DFT results

## cubic RbPbBr3 (Pm-3m)
hybrid DFT (HSE06) results
directionally averaged hole effective mass (harmonic mean): 0.169 m₀

## C₅H₉N₃S (P1̄, No. 2)
r²SCAN+rVV10 results
bulk elastic modulus: 14 GPa

## Y3BiO3 (C2/m)
DFT (r2SCAN) results
modulus of rigidity (G): 47.4 GPa
Young's modulus of elasticity: 123 GPa
Poisson's ratio: 0.30
ρ_calc: 6.59 g/cc
bulk modulus B: 102 GPa
universal anisotropy factor AU: 0.18

## SrMgIrGa (R3m, No. 160)
rVV10 results
remark: doubtful
average band velocity magnitude at EF: 4.290 10⁵ m/s

## K₂PtC₂ (P3̄m1, No. 164), at 300 K
DFT (r2SCAN) results
median MFP of heat-carrying phonons: 28 nm
median group velocity vg of the heat carriers: 5.7 km/s
median lifetime of heat-carrying phonons: 9.3 ps

## SrAgAs (P6₃/mmc, No. 194)
DFT (r2SCAN) results
bulk elastic modulus: 55 GPa

## Tb4Bi3 (I-43d)
r²SCAN+rVV10 results
11 component of the elastic stiffness tensor in Voigt notation: 124 GPa
12 component of the elastic stiffness tensor in Voigt notation: 34.8 GPa
44 component of the elastic stiffness tensor in Voigt notation: 26.3 GPa

## palladium ditelluride (PdTe₂) (Pnma, No. 62)
r²SCAN+rVV10 results
spectral extent of optical hyperbolicity: 0.00 eV
mean imaginary part of the interband dielectric function from 800 to 2500 nm: 51